Calculated properties

Q: What does r2SCAN with HSE06 band edges give for a vacant vanadium site in VBa2N3 [#64] (at the chemical potential limit most favorable to the defect) (remark: further charges may be stable)?
A: The E_f(q = +3, E_F = E_VBM) is 0.47 eV, the E_f(q = +2, E_F = E_VBM) is 1.28 eV, the E_f(q = +1, E_F = E_VBM) is 1.72 eV, the E_f(q = 0, E_F = E_VBM) is 3.29 eV, the E_f(q = -2, E_F = E_VBM) is 6.94 eV and the E_f(q = -3, E_F = E_VBM) is 9.47 eV.